MgMoF$_8$ (magnesium molybdenum fluoride) [No. 13] / r²SCAN+rVV10 / crystal density: 3.52 g/cc / E$_{hull}$ (compound itself excluded from the hull): 31 meV per atom / cohesive energy E$_c$: 4.52 eV/atom
AmCePo$_6$ [No. 38] / HSE06 hybrid DFT / computed bandgap: 0.00 eV